ordered YSb$_{0.2}$P$_{0.8}$ (Immm) (+4.5% shear, axes [010] and [001]) was studied in r2SCAN+rVV10+SOC, where its average DOS within approximately ±0.2 eV of the Fermi level equals 0.102 states/eV per atom.

NaNd(SO$_{4}$)$_{2}$·H$_{2}$O (P3$_{1}$21) was studied in DFT-r2SCAN, where its modulus of the hydrogen nuclear quadrupole coupling e²Qq/h equals 0.288 MHz, its highest ν$_{NQR}$(H) equals 0.224 MHz, its main component V$_{zz}$ of the EFG tensor at S equals -0.29 ×10²¹ V/m², its (V$_{xx}$ − V$_{yy}$)/V$_{zz}$ at the S site equals 0.89, its modulus of the sulfur nuclear quadrupole coupling e²Qq/h equals 0.489 MHz and its highest ν$_{NQR}$(S) equals 0.275 MHz.

Within DFT-r2SCAN, Au$_{2}$MgCa$_{8}$ (C2/m) is found to have a second-order elastic constant C$_{11}$ of 46.6 GPa, a second-order elastic constant C$_{12}$ of 16.0 GPa, a second-order elastic constant C$_{13}$ of 18.9 GPa, a second-order elastic constant C$_{22}$ of 48.3 GPa, a second-order elastic constant C$_{23}$ of 14.6 GPa and a second-order elastic constant C$_{33}$ of 44.6 GPa.

Within DFT-r2SCAN, the (110) face of Tb-Cu-Ag compound TbCu4Ag (F-43m) (terminated by 2 Cu, with TbCu2Ag beneath) is found to have a work function φ of 4.30 eV.